Computed values

crystal, symmetry, functional, enthalpy of formation [eV atom⁻¹]
rhombohedral FrSeF6, R-3m, r2SCAN, -2.07
olivine-type Na2ZnCl4, -, r2SCAN, -1.81